First-principles data

At the r²SCAN+U+rVV10 shifted to the HSE06 gap level, CdFe2I2Br6 (P-3, no. 147) shows a computed onset energy in excess of the band gap Eg of 0.02 eV, a direct-transition absorption onset at α = 10 × 10⁴ cm⁻¹ of 2.12 eV, a direct absorption coefficient at 589 nm of 7.4 per μm and a maximum theoretical PV efficiency for a 0.5-micrometer-thick absorber (direct absorption only) of 22.2 %.